First-principles data

Formula  Symmetry  Method  Remark  Result
tetragonal Al2Ga2Ru3  I4/mmm, No. 139  r²SCAN  -  unit cell volume 190.0 Å³; number of formula units Z 2
Zr12ZnAl3  P4/mmm  r²SCAN  -  unit cell volume (16 atoms) 333.3 Å³
orthorhombic CoScAs  Pnma, No. 62  r²SCAN  -  unit cell volume 180.7 Å³; number of formula units Z 4
hexagonal tungsten sulfide selenide  P-6m2, No. 187  GFN1-xTB (tight binding)  -  unit cell volume (Z = 4) 214.9 Å³
half-Heusler RuVSb  -  r2SCAN+rVV10  -  unit cell volume (12 atoms) 215.0 Å³
orthorhombic Rh5Hf  Cmmm, No. 65  PET-OMAD-S (machine-learned potential)  -  unit cell volume (Z = 2) 172.2 Å³
Te  P3121  GGA-PBEsol  doubtful: it relaxed to a cell whose proportions differ from the given one's by over 8%  unit cell volume 95.13 Å³; number of atoms in the cell 3
monoclinic AlKTe2  C2/c, No. 15  r²SCAN  -  unit cell volume (16 atoms) 596.0 Å³
trigonal CuYTe2  P-3m1, No. 164  r²SCAN  -  unit cell volume (Z = 1) 104.5 Å³; volume per atom 26.12 Å³
monoclinic lithium trihydrogen selenite  Pc, No. 7  HSEsol  -  unit cell volume (Z = 2) 251.3 Å³
monoclinic Ti2Al2O7  C2/m, No. 12  SCAN+rVV10  -  unit cell volume 249.4 Å³; number of formula units Z 2; volume per atom 11.33 Å³
tetragonal MoZrN  P4/nmm, No. 129  r²SCAN  -  unit cell volume 80.76 Å³; number of atoms in the cell 6